## L12 Pt3V
r2SCAN results
real part of the dielectric constant at a wavelength of 633 nm: 6.6
dielectric loss factor ε″ at 633 nm wavelength: 35

## monoclinic Ni7Hf3P4 (C2/m)
r2SCAN results
real part of the dielectric constant at a wavelength of 633 nm: 5.9
dielectric loss factor ε″ at 633 nm wavelength: 20

## tetragonal NbHf4C4 (I4/m)
r2SCAN results
real part of the dielectric constant at a wavelength of 633 nm: 3.8
dielectric loss factor ε″ at 633 nm wavelength: 17

## orthorhombic Au3Cu4 (Immm)
r2SCAN results
real part of the dielectric constant at a wavelength of 633 nm: -9.8
dielectric loss factor ε″ at 633 nm wavelength: 8.7

## tetragonal AgIrSr2C (P4/mmm)
r2SCAN results
real part of the dielectric constant at a wavelength of 633 nm: 0.35
dielectric loss factor ε″ at 633 nm wavelength: 12

## orthorhombic Pd5Sb (Cmmm)
r2SCAN results
real part of the dielectric constant at a wavelength of 633 nm: -7.6
dielectric loss factor ε″ at 633 nm wavelength: 21

## Sr5Ag2Sn (I4/mcm)
r2SCAN results
real part of the dielectric constant at a wavelength of 633 nm: -5.0
dielectric loss factor ε″ at 633 nm wavelength: 12

## Pt3Bi4 (C2/m)
r2SCAN+rVV10 results
real part of the dielectric constant at a wavelength of 633 nm: -13
dielectric loss factor ε″ at 633 nm wavelength: 22